Computed values

We ran PBEsol on Al2MgS4 (space group No. 111) and found that its conventional cell volume is 150.4 Å³ and its number of formula units Z is 1.
When L12 NiPt3 (space group Pm-3m) is calculated with r2SCAN, the unit cell volume (4 atoms) is 57.12 Å³.
We ran PET-OMat-S (machine-learned potential) on GaScAlN3 (space group No. 107) and found that its unit cell volume is 120.6 Å³ and its number of atoms in the cell is 12.
When orthorhombic NiGe (space group No. 62) is calculated with PBEsol, the unit cell volume is 104.9 Å³, the number of formula units Z is 4 and the volume per atom is 13.12 Å³.
When La2O2Te (space group No. 139) is calculated with optB86b-vdW, the unit-cell volume is 219.8 Å³ and the number of formula units Z is 2.
When In2CuNi3 (space group No. 187) is calculated with optB86b-vdW, the conventional cell volume is 95.01 Å³ and the number of formula units Z is 1.
We ran r2SCAN on CuRuMgSi (space group No. 216) and found that its cell volume is 208.9 Å³ and its number of formula units Z is 4.
When CuPt-ordered In0.5Ga0.5Sb is calculated with PBE, the cell volume V (hexagonal axes) is 399.1 Å³ and the number of atoms in the cell is 12.
When Al2SbBi (space group No. 122) is calculated with LDA, the volume of the unit cell (16 atoms) is 472.6 Å³.
We ran PBE on CrNiSi (space group Pnma) and found that its volume of the unit cell is 145.0 Å³ and its number of atoms in the cell is 12.
We ran r2SCAN on Nb2C (space group No. 164) and found that its cell volume is 42.36 Å³ and its number of formula units Z is 1.
We ran r2SCAN on Sr2BiSbO6 (space group P21/c) and found that its volume of the unit cell is 294.2 Å³ and its number of atoms in the cell is 20.
When CsSrF3 (space group Pm-3m) is calculated with PET-OMat-S (machine-learned potential), the conventional cell volume (5 atoms) is 112.7 Å³.
When Fe2K2RbF7 (space group No. 139) is calculated with PBE+U, the unit cell volume is 388.6 Å³, the number of atoms in the cell is 24 and the volume per atom is 16.19 Å³.
When VTiC2 (space group No. 160) is calculated with HSE06, the unit cell volume (hexagonal axes, 12 atoms) is 114.3 Å³.
We ran r2SCAN on AgLiY2Sr2Se6 (space group No. 38) and found that its unit cell volume (24 atoms) is 611.0 Å³ and its volume per atom is 25.46 Å³.